At the PBEsol level, L12 PtCu3 (remark: doubtful) shows a mean Fermi velocity of 5.143 10⁵ m/s.

At the PBEsol level, tetragonal WRuRhAl (P4mm, tetragonal) shows an elastic constant C13 of 214.7 GPa, an elastic constant C33 of 339.2 GPa, an elastic constant C44 of 169.5 GPa, a Drude plasma energy (mean over directions) of 6.042 eV, a Drude plasma energy (in the basal plane) of 6.177 eV and a Drude plasma energy (along c) of 5.762 eV.